DFT-r2SCAN predicts that MoIrZn2 (space group P4mm) has a theoretical band-gap energy (incl. SOC) of 0.00 eV.

DFT-HSE06 predicts that substitutional N on the S site in La3BeAlS7 (space group P6_3) (site 6c at 0.08 0.22 0.55) has a (+1/-1) thermodynamic transition level above the valence band edge of 1.07 eV and a (+1/-1) thermodynamic transition level below the conduction band edge of 1.93 eV.

HSE06 with spin–orbit coupling predicts that electrons in Hg3Se2S (space group Cc) has a Seebeck coefficient S at T = 300 K and doping concentration 1e+18 cm⁻³ of -78 μV K⁻¹ and a Seebeck coefficient S at T = 300 K and doping concentration 1e+19 cm⁻³ of -36 μV K⁻¹.

r2SCAN+rVV10 predicts that K2Ag2TiTe4 (space group C222) has a principal component of the electric field gradient at the potassium site of -0.63 ×10²¹ V/m², a η_Q(K) of 0.83, a K quadrupolar coupling constant C_Q (absolute value) of 0.922 MHz, a highest nuclear quadrupole resonance frequency of potassium of 0.511 MHz, a principal component of the electric field gradient at the titanium site of -0.86 ×10²¹ V/m² and a η_Q(Ti) of 0.23.

SevenNet-0 (machine-learned potential) predicts that NiAg2Zn3 (space group P4/mmm) has a shear modulus (VRH average) of 15.13 GPa, a polycrystalline Young's modulus (Hill) of 43.23 GPa, a second-order elastic constant C11 of 122.5 GPa, a second-order elastic constant C12 of 88.98 GPa, a second-order elastic constant C13 of 95.09 GPa and a second-order elastic constant C33 of 108.5 GPa.

r2SCAN+rVV10 gives SrCu4As2 (space group R-3m) a formation energy of -0.41 eV atom⁻¹.

PET-MAD-S 1.6 (machine-learned potential) gives SnHgZn2S4 (space group I-42m) an atomic volume of 24.2 Å3/atom.

r2SCAN+rVV10 with HSE06 band edges predicts that rhombohedral MgCN2(01-12) deposited on monoclinic GaTe(20-1) has a valence band lineup (MgCN2 measured from GaTe) of -1.06 eV and a conduction band lineup (MgCN2 measured from GaTe) of 2.32 eV.

DFT-r2SCAN predicts that Y4TeSe2S (space group P2/m) has a Fermi-level DOS including spin-orbit effects of 0.34 per eV per atom.

r2SCAN+rVV10 gives C15H15BrO3 (space group P2_1) a convex hull distance ΔE_hull of 219 meV atom⁻¹, a cohesive energy per atom of 4.90 eV atom⁻¹ and a ρ of 1.60 g/cm³.

r2SCAN+rVV10 predicts that YSb3Te6 (space group P2_1/m) has an elastic shear modulus of 12 GPa and an E of 32 GPa.

r2SCAN+rVV10 predicts that Na3USn2Te6 (space group C2/m) has a U-projected spin moment magnitude from a calculation with spin-orbit coupling of 1.59 μ_B.